{"formula": "Cs2CaCl2I2", "sg": "I4/mmm", "xc": "DFT (LDA)", "theoretical minimum direct energy gap [eV]": 4.001}
{"formula": "AgBiSCl2", "sg": "Cmcm", "xc": "DFT-HSE06", "theoretical minimum direct energy gap [eV]": 1.993}
{"formula": "Cd2Zn2TeS3", "sg": "Cm", "xc": "DFT-r2SCAN", "theoretical minimum direct energy gap [eV]": 1.351}
{"formula": "LaYCN2O2", "sg": "P3m1", "xc": "HISS+SOC", "theoretical minimum direct energy gap [eV]": 5.646, "Voigt–Reuss–Hill shear modulus [GPa]": 31.10, "Young's modulus E in the Hill approximation [GPa]": 85.92, "C11 [GPa]": 175.0, "C12 [GPa]": 89.86, "C13 [GPa]": 84.46}